| compound | space group | case | functional | remark | result |
|---|---|---|---|---|---|
| GeSiC | Ima2 | - | DFT (PBEsol) | - | density of states within about 0.2 eV of the Fermi level 0.402 states/eV per atom |
| ZrTiW2Mo2O14 | P-1 | no spin | r²SCAN+rVV10 | - | formation energy -2.62 eV per atom |
| molybdite (molybdic anhydride) | - | O-site C (CO), multiplicity 4, Wyckoff letter c, fractional position 0.09, 0.25, 0.52 | r²SCAN+rVV10 with HSE06 band edges | - | unpaired electrons (charge +3) 1; unpaired electrons (charge +2) 0.00; unpaired electrons (charge +1) 1 |
| CsBC3BrF9 | P213 | - | DFT (r2SCAN) | - | shear modulus 3.9 GPa; Young's modulus 10.2 GPa; Poisson ratio 0.30; density 3.00 g/cm³; hydrostatic bulk modulus 8.4 GPa; universal anisotropy index 0.12 |
| BaSr2LaRh intermetallic | P4/mmm | - | DFT (r2SCAN) | - | electrons outside the atoms per formula unit 0.29 |
| CdAs2 | P41212 | temperature: 300, bands: hse06, doping: 20 | Boltzmann transport with scattering in proportion to the density of states (r²SCAN's bands fitted to HSE06's, with spin-orbit coupling) | - | Seebeck coefficient with 10²⁰ electrons per cm³ at 300 K, with scattering in proportion to the density of states 53 μV/K; Seebeck coefficient with 10²⁰ holes per cm³ at 300 K, with scattering in proportion to the density of states 129 μV/K |
| IGZO | R3m | In-site Na (NaIn) | hybrid DFT (HSE06) | further charges may be stable | emission width at 300 K (electron capture at charge -1) 0.62 eV |
| RbFe(SO4)2 | P-3 | - | r²SCAN+U | - | rms displacement along one axis at 0 K (Rb) 0.055 Å; rms displacement along one axis at 0 K (Fe) 0.042 Å; rms displacement along one axis at 0 K (S) 0.042 Å; rms displacement along one axis at 0 K (O) 0.063 Å |
| Ta2CO | P3m1 | - | MACE-MPA-0 (machine-learned potential) | - | shear modulus (Hill average) 32.44 GPa; Young's modulus (Hill average) 92.38 GPa; elastic constant C11 238.0 GPa; elastic constant C12 157.3 GPa; elastic constant C13 198.7 GPa; elastic constant C33 278.4 GPa |
| NiRh4Ga5 | P4/mmm | - | DFT (r2SCAN) | - | mean Bader basin volume (Ni) 12.1 Å³; mean Bader basin volume (Rh) 16.3 Å³; mean Bader basin volume (Ga) 11.0 Å³ |
| BaGeOF4 | Pbcm | - | hybrid DFT (HSE06) | - | calculated least direct gap 6.28 eV; calculated band gap with spin-orbit coupling 6.28 eV |
| ordered TiSi0.5Ge0.5 | C2/m | - | WC | doubtful: it includes the strain energy of another functional's geometry | formation energy -0.57 eV per atom |
| VRu2Zn intermetallic | Fm-3m | (1 1 0) surface, slab thickness = 4.2 Å | DFT (r2SCAN) | - | surface energy 2.37 J/m² |
| a-Ga12Ge31Se43.3Te13.7 | - | - | a learned potential | - | density 4.787 g/cm³; number density 34.921 atoms/nm³; mean coordination 2.997 |
| orthorhombic CaNb2O4(010) on top of HfO2(011) [Pbca] | - | - | r²SCAN+rVV10 | - | work of separation 2.03 J/m²; shortest distance across 2.16 Å; interface dipole -1.14 eV |
| Ca2Rh3CuSn4 intermetallic | P-4m2 | - | DFT (r2SCAN) | - | reflectance (450 nm) 43 %; reflectance (550 nm) 56 %; reflectance (633 nm) 59 %; reflectance (650 nm) 62 % |